With MACE-MPA-0 (machine-learned potential), we obtain for Ir1 Mn1 Sn1 Ti1 [No. 216] a ΔE<sub>f</sub> of -0.38 eV per atom. With r2SCAN+rVV10, we obtain for Be1 Cl4 Tl2 [No. 62] a ΔE<sub>f</sub> of -1.48 eV per atom. Calculations on Al1 As1 P1 Sc1 [No. 109] with DFT-PBEsol yield a ΔE<sub>f</sub> of -0.79 eV per atom. With DFT-r2SCAN, we obtain for PrAl3(BO3)4 [C2/c] a ΔE<sub>f</sub> of -3.06 eV per atom. With DFT-r2SCAN, we obtain for Re2 Ti1 [No. 139] a ΔE<sub>f</sub> of -0.40 eV per atom. With MACE-MPA-0 (machine-learned potential), we obtain for Al1 Sb3 W2 [No. 115] a ΔE<sub>f</sub> of 0.31 eV per atom. Calculations on Ca2 F8 Np1 [No. 139] with r2SCAN+U yield a ΔE<sub>f</sub> of -4.09 eV per atom. With DFT-r2SCAN, we obtain for Ba1 Ge1 Rh1 Zn2 [No. 123] a ΔE<sub>f</sub> of -0.44 eV per atom.